formula; symmetry; case; theory; result
BaO6PdW; P312; temperature: 600 K; DFT-r2SCAN; "κL along a 2.3 W/mK; lattice thermal conductivity along the b axis 2.3 W/mK; c-axis phonon thermal conductivity kph 1.4 W/mK"
L12 Pt3Ti; Pm-3m; +0.5% uniaxial deformation along [001]; MEAM (force field); "ΔE vs. the undeformed cell 0.193 meV atom⁻¹; applied uniaxial stress (σ > 0 for tension) 0.814 GPa"
As2Cs2MgYb; P-4m2; -; r2SCAN+rVV10; "Vzz at the Cs nucleus 1.42 ×10²¹ V/m²; Cs-site field-gradient asymmetry parameter 0.24; modulus of the cesium nuclear quadrupole coupling e²Qq/h 0.118 MHz; highest pure quadrupole resonance frequency of cesium 0.025 MHz; Vzz at the Mg nucleus 1.06 ×10²¹ V/m²; Mg-site field-gradient asymmetry parameter 0.00"
HgSeTeZn; P3m1; -; PET-MAD-S 1.6 (machine-learned potential); "Hill shear modulus 17.95 GPa; E_VRH 47.74 GPa; elastic stiffness constant C11 73.23 GPa; elastic stiffness constant C12 33.32 GPa; elastic stiffness constant C13 29.87 GPa; elastic stiffness constant C33 89.25 GPa"